Simulation summary

PdB2O4 (space group I-42d, #122) / r2SCAN / phonon free energy at 50 K: 116 meV atom⁻¹ / phonon free energy at 100 K: 116 meV atom⁻¹ / phonon free energy at 200 K: 112 meV atom⁻¹ / phonon free energy at 298 K: 104 meV atom⁻¹ / phonon free energy at 600 K: 53 meV atom⁻¹ / phonon free energy at 1000 K: -62 meV atom⁻¹